{"compound": "La3Cu2Ga4", "space_group": "Cm", "method": "DFT-r2SCAN", "energy above hull (E_hull) [meV atom⁻¹]": 30, "energy of cohesion [eV atom⁻¹]": 4.02, "DOS at E_F [per eV per atom]": 0.47, "unrenormalised electronic heat capacity coefficient [mJ/(mol K²)]": 9.99, "density ρ [g cm⁻³]": 6.93}
{"compound": "double perovskite Ba2O6ScTa", "space_group": "Fm-3m, no. 225", "method": "DFT-r2SCAN", "phonon entropy at 50 K [J/(mol K)]": 17, "phonon entropy at 100 K [J/(mol K)]": 65, "phonon entropy at 200 K [J/(mol K)]": 159, "phonon entropy at 298 K [J/(mol K)]": 234, "phonon entropy at 600 K [J/(mol K)]": 390, "phonon entropy at 1000 K [J/(mol K)]": 512}
{"compound": "Mg14ZnFeO16", "space_group": "Pmmm", "method": "r²SCAN+U", "constant-volume heat capacity at 50 K [J/(mol K)]": 22, "constant-volume heat capacity at 100 K [J/(mol K)]": 150, "constant-volume heat capacity at 200 K [J/(mol K)]": 445, "constant-volume heat capacity at 298 K [J/(mol K)]": 598, "constant-volume heat capacity at 600 K [J/(mol K)]": 739, "constant-volume heat capacity at 1000 K [J/(mol K)]": 778}
{"compound": "B2 CoGa", "method": "DFT-r2SCAN", "constant-volume heat capacity at 50 K [J/(mol K)]": 8.4, "constant-volume heat capacity at 100 K [J/(mol K)]": 27.4, "constant-volume heat capacity at 200 K [J/(mol K)]": 42.2, "constant-volume heat capacity at 298 K [J/(mol K)]": 46.2, "constant-volume heat capacity at 600 K [J/(mol K)]": 49.0, "constant-volume heat capacity at 1000 K [J/(mol K)]": 49.6}
{"compound": "CuIn6Rh5", "space_group": "P2/m, no. 10", "method": "DFT-r2SCAN", "energy above hull (E_hull) [meV atom⁻¹]": 58, "energy of cohesion [eV atom⁻¹]": 4.20, "DOS at E_F [per eV per atom]": 0.40, "unrenormalised electronic heat capacity coefficient [mJ/(mol K²)]": 11.4, "density ρ [g cm⁻³]": 10.63}
{"compound": "Al2CoPt", "space_group": "P2_1, no. 4", "system": "+1.5% uniaxial deformation along [100]", "method": "PBEsol+DMFT", "electronic specific-heat coefficient γ [mJ/(mol K²)]": 12.428}
{"compound": "B6Sc2W", "space_group": "P6/mmm, no. 191", "method": "DFT-r2SCAN", "frequency of the lowest Γ-point optical mode (negative values denote imaginary frequencies) [cm-1]": 222.7, "mean linear thermal expansivity at room temperature [×10⁻⁶ K⁻¹]": 5.583, "mean Gruneisen parameter ⟨γ⟩ (300 K)": 1.487, "heat capacity C_p at room temperature [J/(mol K)]": 139.32, "standard entropy at 298.15 K [J/(mol K)]": 103.86}
{"compound": "BaFeP2Pt", "space_group": "F222, no. 22", "system": "-1.5% uniaxial deformation along [110]", "method": "PBEsol+DMFT", "electronic specific-heat coefficient γ [mJ/(mol K²)]": 24.255}
{"compound": "amorphous Zr32Ge5Te63 oxide", "method": "r²SCAN+rVV10", "remark": "a learned potential made the glass", "phonon entropy S_ph (T = 300 K) [k_B per atom]": 2.69, "zero-point energy [meV atom⁻¹]": 64.6}
{"compound": "WC-type NV", "method": "DFT-r2SCAN", "mean linear thermal expansivity at room temperature [×10⁻⁶ K⁻¹]": 4.648, "mean Gruneisen parameter ⟨γ⟩ (300 K)": 1.540, "heat capacity C_p at room temperature [J/(mol K)]": 33.10, "standard entropy at 298.15 K [J/(mol K)]": 21.04, "measured": "NV (Fm-3m): heat capacity 9.08 cal/(mol K) (298.15 K, low-temperature calorimetry), standard entropy 8.91 cal/(mol K) (298 K, S298 - S0, without zero-point entropy); NV (fcc, Fm-3m): linear thermal expansion coefficient 8.1 10⁻⁶/K"}
{"compound": "FePbGe", "space_group": "Ima2", "method": "PBEsol+DMFT", "electronic specific-heat coefficient γ [mJ/(mol K²)]": 48.21}
{"compound": "GaIn2La8", "space_group": "Immm, no. 71", "method": "DFT-r2SCAN", "energy above hull (E_hull) [meV atom⁻¹]": 59, "energy of cohesion [eV atom⁻¹]": 3.91, "DOS at E_F [per eV per atom]": 1.09, "unrenormalised electronic heat capacity coefficient [mJ/(mol K²)]": 28.3, "density ρ [g cm⁻³]": 6.51}